DFT results

Gd2TeO6 (P2_12_12_1, No. 19) by DFT (r2SCAN) => electron DOS mass mde 0.64 m_0, NC (300 K) 1.3e+19 cm⁻³, energy separation to the next conduction band of the same spin 0.42 eV, hole effective mass mp* 17 m_0, density of states effective mass of holes 16 m_0, effective density of states in the valence band at room temperature 1.7e+21 cm⁻³